Simulation summary

Crystal & Space group & Method & DOS within ~0.2 eV of E$_{F}$ [states/eV per atom] & Mean magnitude of the group velocity on the Fermi surface [10⁵ m/s] \\
\hline
cubic HfTa$_{3}$ & Fm$\bar{3}$m & AM05 & 1.519 & 4.822 \\